DFT results

PET-MAD-S 1.6 (machine-learned potential) gives K2CdSiTe4 (space group I-42m) an E$_{form}$ of -0.78 eV/atom.
r2SCAN with HSE06 band edges gives the Cr$_\text{Sn}$ defect in La$_3$Ga$_5$SnO$_{14}$ (space group No. 150) (remark: By its imaginary polar vibration the perfect crystal would distort at 0 K, and these numbers are for the undistorted form) a full width at half maximum of the emission band at 300 K for hole capture at charge -1 of 0.66 eV.
r2SCAN+rVV10 predicts that RbPdPaTe$_3$ (space group No. 63) has a magnetization M of 0.00 μB/atom.
HSE06 gives Ga$_5$NPAs$_3$ (space group No. 8) an atomic volume of 19.6 Å³ per atom.
r²SCAN predicts that CoAl3 (space group Pnma) has a percent a-axis strain at 1% volumetric strain of 0.18, a percentage b-axis strain at 1% volumetric strain of 0.23 and a linear strain along c (%) per 1% increase in volume of 0.59.
r2SCAN with HSE06's shift predicts that amorphous Si63Mg21B16 oxynitride with 58% N (remark: a learned potential made the glass) has a computed Tauc gap of 5.053 eV and a n(633 nm) of 1.836.
r²SCAN gives NbNi$_9$Si$_2$ (space group No. 123) an atomic volume of 11.0 Å³ per atom.
r²SCAN predicts that Cs$_2$Pd(CO$_3$)$_2$ (space group No. 12) has an electron density-of-states effective mass of 6.8 m_e, an electron effective density of states (Nc) at 300 K of 4.4e+20 cm^-3, a splitting between the lowest and second-lowest conduction bands of 3.96 eV, a valence-band hole effective mass of 4.5 m_e, a m*$_{DOS}$,h of 14 m_e and an effective density of states in the valence band at 300 K of 1.3e+21 cm^-3.
HSE06 + spin-orbit coupling predicts that niobium oxydiiodide (space group No. 5) has a number density of carriers of each sign without doping at 900 K of 1.5e+16 cm^-3.
r²SCAN gives the (210) surface plane of BiPdS (space group No. 198) a specific surface energy of 0.70 J/m².
PBEsol, with HSE06's band energies gives brizziite (sodium metaantimonate) an acoustic-phonon share of the inverse hole mobility 1/μ$_h$ (nearest 5%) of 5 %, a momentum scattering time of holes of 2 fs, a hole mobility parallel to the c axis of a uniaxial crystal of 0.0 cm²/(V s), a hole mobility along the highest-mobility axis (full matrix elements) of 0.0 cm²/(V s), an abs(S) at n$_h$ = 10¹⁸ cm⁻³ (same model) of 830 uV/K and a m*$_{DOS}$,h (HSE06 bands) of 23.89 m_e.
r2SCAN+rVV10 gives Cu$_2$C$_4$N$_2$H$_3$SCl (space group No. 2) an elastic stiffness constant C$_{24}$ of -5.3 GPa, an elastic stiffness constant C$_{25}$ of 10.2 GPa, an elastic stiffness constant C$_{26}$ of -21.2 GPa, an elastic stiffness constant C$_{34}$ of -1.8 GPa, an elastic stiffness constant C$_{35}$ of -5.3 GPa and an elastic stiffness constant C$_{36}$ of -0.2 GPa.
r2SCAN + spin-orbit coupling predicts that electrons in SmOF (space group R-3m) has a thermoelectric power at 900 K and a carrier density of 1e+18 cm⁻³ of -745 uV/K, a thermoelectric power at 900 K and a carrier density of 1e+19 cm⁻³ of -547 uV/K, a thermoelectric power at 900 K and a carrier density of 1e+20 cm⁻³ of -348 uV/K and a thermoelectric power at 900 K and a carrier density of 1e+21 cm⁻³ of -151 uV/K.
r²SCAN predicts that Sr$_2$LaY (space group No. 99) has a La–Y nearest-neighbor distance of 3.63 Å and a NN Sr–Sr separation of 3.92 Å.
HSE06 + spin-orbit coupling predicts that n-type conduction in AgGaGeSe$_4$ (space group No. 82) has a thermoelectric power at 300 K and a carrier density of 1e+18 cm⁻³ of -283 uV/K, a thermoelectric power at 300 K and a carrier density of 1e+19 cm⁻³ of -114 uV/K and a thermoelectric power at 300 K and a carrier density of 1e+20 cm⁻³ of -39 uV/K.
HISS gives ordered MgGe$_2$S$_{1.5}$Se$_{1.5}$ (space group No. 8) an atomic volume of 21.3 Å³ per atom.
r²SCAN gives the (01-18) surface plane of Zr$_3$TaN$_4$ (space group No. 166) an electron work function of 2.38 eV.
r²SCAN predicts that Ti6C4As (space group Cmcm) has a N_3d(E$_F$) of Ti in states/(eV·Ti atom) of 0.36, a N_2p(E$_F$) of C in states/(eV·C atom) of 0.036, a N_4s(E$_F$) of As in states/(eV·As atom) of 0.001 and a N_4p(E$_F$) of As in states/(eV·As atom) of 0.027.
rev-vdW-DF2 gives ZnGeTe$_2$ (space group No. 160) a lowest ω$_{opt}$(Γ) (< 0 if imaginary) of 41.73 cm-1.
r2SCAN+U predicts that CdNp4O12 (space group C2/m) has a mean Bader charge on cadmium atoms of 1.35 e, a mean Bader charge on neptunium atoms of 2.85 e and a mean Bader charge on oxygen atoms of -1.06 e.
r²SCAN predicts that CaY$_2$Co (space group No. 12) has an EFG V$_{zz}$ (Ca) of -1.48 ×10²¹ V/m², an asymmetry parameter of the electric field gradient at Ca of 0.52, a magnitude of C$_Q$(Ca) of 1.46 MHz, a Ca NQR frequency ν$_{NQR}$ (highest line) of 0.305 MHz, an EFG V$_{zz}$ (Co) of -3.72 ×10²¹ V/m² and an asymmetry parameter of the electric field gradient at Co of 0.77.
PBEsol+SOC predicts that PrSCl (space group P4/nmm) has a magnetization M of 0.65 μB/atom.
r2SCAN+rVV10 predicts that P6$_3$mc MoN(10-10) grown on F-43m ZnSe(100) has a minimum distance across the interface d$_{min}$ of 2.04 Å.
r2SCAN+U gives Cs$_2$BaU$_2$O$_7$ (space group No. 139) an electron effective mass in the ab plane of 2.9 m_e.